Computed values

Task: estimate the SevenNet-0+D3(BJ) (machine-learned potential) result for Pb2ZnO3 (P-3m1).
Answer: average volume per atom 15 A^3/atom

Q: What does r2SCAN give for ZrTa2Ru2 (Cmcm)?
A: The average volume per atom is 17 A^3/atom.